Formula, Space group, System, Method, Remark, Result, measured
Sc6WO12, "R-3, No. 148", -, HSE06, doubtful: it includes the strain energy of another functional's geometry, formation energy from the elements -3.43 eV/atom, formation enthalpy = -6577.2 kJ/mol
Mn2FeGaO6, "P1, No. 1", 600 K, r2SCAN+U, -, κ_lat 3.9 W/m·K; isotope-pure lattice thermal conductivity (LTC) 3.9 W/m·K; phonon thermal conductivity κph in grains of size 100 nm 3.3 W/m·K; phonon thermal diffusivity 1.0 mm²/s; isochoric heat capacity Cv 3.80 MJ/(m³ K); heat-capacity-weighted relative anharmonic linewidth (% of phonon frequency) 4.7, -
Hg2SnSiP4, I-4, -, r2SCAN, -, stiffness coefficient c16 0.9 GPa, -
L11 NiCu, -, -, r2SCAN, -, (ρλ)_max (worst transport axis) 9.86 ×10⁻¹⁶ Ω m², -
(001) CdZn4Se5 surface, "I-4m2, No. 119", "top layer a half-occupied layer of Zn, then Se and Cd, from the bulk band edges", r2SCAN, -, surface ionization potential (IP) 5.56 eV, -
Hf2Pd2InBi, "I-42d, No. 122", conduction electrons, HSE06 + SOC, -, Seebeck coefficient at 300 K and a carrier concentration of 1e+18 cm⁻³ -505 μV/K; Seebeck coefficient at 300 K and a carrier concentration of 1e+19 cm⁻³ -313 μV/K; Seebeck coefficient at 300 K and a carrier concentration of 1e+20 cm⁻³ -147 μV/K; Seebeck coefficient at 300 K and a carrier concentration of 1e+21 cm⁻³ -36 μV/K, -
Mg3Pd4Al7, "C2/m, No. 12", -, r2SCAN, -, (ρλ)_max (worst transport axis) 22.6 ×10⁻¹⁶ Ω m², -
LaSiBO5, "P31, No. 144", -, r2SCAN, -, "r2SCAN phonon thermal conductivity in the a direction at 300 K from Boltzmann transport theory 3.07 W/m·K; lattice thermal conductivity along the b axis at 300 K (BTE, r2SCAN) 3.07 W/m·K; lattice thermal conductivity along [001] at 300 K obtained by solving the BTE with r2SCAN force constants 5.30 W/m·K; thermal-conductivity-weighted median phonon mean free path at 300 K from r2SCAN BTE calculations 31.6 nm; direction-averaged phonon thermal conductivity of the isotopically pure crystal at 300 K from the Boltzmann transport equation with r2SCAN 3.84 W/m·K; Γ_4ph/Γ_total of heat-carrying phonons at 300 K (r2SCAN, BTE) 6.6 %", -